formula  space group  case  theory  result
Zr2As3Se  P4mm  -  r²SCAN, harmonic, at constant volume  CV(298 K) from r2SCAN harmonic phonons 141.6 J/(mol K)
Ca4Pt3Bi8  P-4m2  -  r²SCAN+rVV10  energy above the convex hull 71 meV atom⁻¹; cohesive energy 3.76 eV/atom; DOS(EF) 0.51 per eV per atom; Sommerfeld constant without mass enhancement 17.8 mJ/(mol K²); calculated density 9.87 g/cm³; formation energy with SOC -0.556 eV/atom
CdHg2S3  Cmc21  -  r²SCAN+rVV10  CV at 50 K 62.4 J/(mol K); CV at 100 K 96.6 J/(mol K); CV at 200 K 130.2 J/(mol K); CV at 298 K 139.8 J/(mol K); CV at 600 K 147.0 J/(mol K); CV at 1000 K 148.8 J/(mol K)
AlNiPtCo (11-20) surface  R3m  thickness t = 4.0 Å  PBEsol+DMFT  γ 78.16 mJ/(mol K²)